[r2SCAN] ordered AlP0.2Sb0.8 [R3m, #160]: unit cell volume (hexagonal axes, 30 atoms) = 828.8 Å³